Simulation summary

At the r2SCAN meta-GGA level, PtRu4Ti in F-43m shows a unit cell volume (Z = 4) of 357.7 Å³.
At the r2SCAN meta-GGA level, W2Fe3Si in P63/mmc shows a cell volume V (12 atoms) of 151.7 Å³.
At the r2SCAN meta-GGA level, NiPd2IrSi4 in Pm shows a volume of the unit cell of 223.7 Å³ and a number of atoms in the cell of 16.
At the HSE06 hybrid DFT level, CsSbF6 in Fm-3m shows a unit cell volume (Z = 4) of 948.5 Å³.
According to HSE06 hybrid DFT, BiRuPb2O6 in Fm-3m has a unit-cell volume of 587.3 Å³, a number of atoms in the cell of 40 and a volume per atom of 14.68 Å³.
At the DFT (PBEsol) level, InLa2 in P63/mmc shows a volume of the conventional unit cell of 185.7 Å³ and a number of atoms in the cell of 6.
According to DFT (PBEsol), GaGdO3 in R3c has a unit-cell volume (hexagonal axes) of 336.6 Å³ and a number of formula units Z of 6.
According to HSE06 hybrid DFT, GaPdAl in P-6m2 has a volume of the unit cell (3 atoms) of 46.36 Å³.